Calculated properties

Q: What does r2SCAN meta-GGA give for Zn<sub>2</sub>MgLa [Fm-3m]?
A: The mean Bader charge on lanthanum atoms is 1.18 e, the mean Bader charge on magnesium atoms is 1.41 e and the mean Bader charge on zinc atoms is -1.30 e.

Q: What does r2SCAN meta-GGA give for a CaF2-type Al<sub>2</sub>Pt(100) slab (Pt-terminated, with 2 Al beneath and, on the other side, terminated by 2 Al, with Pt beneath)?
A: The averaged surface energy E<sub>surf</sub> is 1.78 J m⁻² and the directionally averaged mean tensile surface stress f is 1.0 N/m.